Computed values

With r2SCAN+rVV10, we obtain for ReF7 (P-1) a cell volume V (16 atoms) of 201.8 Å³ and a volume per atom of 12.61 Å³.

Calculations on NbO4W (Cmmm) with PBEsol yield a cell volume V (12 atoms) of 135.7 Å³.